Computed values

When Ruddlesden–Popper Sr₂FeO₃F is calculated with r²SCAN, the density is 5.07 g/cm3, the formation energy with respect to competing phases is 6 meV per atom and the cohesive energy per atom is 5.40 eV atom⁻¹.
We ran r²SCAN on VF4 (space group P21/c) (bands: r2scan) and found that its bandwidth W of the frontier d states is 0.97 eV, its largest transfer integral within the frontier d-band manifold is 0.121 eV and its spread of the on-site energies of the frontier d orbitals is 0.00 eV.
We ran vdW-DF-C09 on α-Pt₂Si and found that its computed E_gap is 0.00 eV.
When Ge2SSe (space group R-3m) is calculated with GGA-PBEsol, the E_f is -0.25 eV atom⁻¹.